{"formula": "cerium rhenium boride Ce8Re13B12", "sg": "R-3m, rhombohedral", "xc": "r2SCAN", "5d orbital population per Ce atom (occupied states)": 2.5, "centroid of the occupied Ce 5d PDOS (E_F = 0) [eV]": -2.72, "4f orbital population per Ce atom (occupied states)": 1.0, "centroid of the occupied Ce 4f PDOS (E_F = 0) [eV]": -0.89, "5d orbital population per Re atom (occupied states)": 5.8, "centroid of the occupied Re 5d PDOS (E_F = 0) [eV]": -2.90}